First-principles data

* C12H8Cl2FeO4S8 (P-1): r²SCAN+rVV10 elastic constant (C11) 25.6 GPa, elastic constant (C12) 10.3 GPa, elastic constant (C13) 15.9 GPa, elastic constant (C22) 29.1 GPa, elastic constant (C23) 12.8 GPa, elastic constant (C33) 23.7 GPa
* amorphous 71.3SnO2–14.9Ga2O3–13.8WO3 (mol%): r²SCAN+rVV10 (remark: a learned potential made the glass) Cahill-Pohl minimum thermal conductivity at 300 K 0.93 W/(m K), Cahill-Pohl minimum thermal conductivity at high temperature 1.0 W/(m K), longitudinal speed of sound 4.98 km/s, transverse speed of sound 2.66 km/s
* BiCr4Se8 (R-3m): r²SCAN plasma frequency 1.38 eV, rms Fermi velocity 2.10 ×10⁵ m/s, resistivity times mean free path 61.7 ×10⁻¹⁶ Ω m², lowest plasma frequency 0.99 eV, highest plasma frequency 1.53 eV, resistivity times mean free path along best axis 48.7 ×10⁻¹⁶ Ω m²
* HfPtS3Te (P3m1): v2-sregTM hole mass (harmonic mean over directions) 1.597 m_e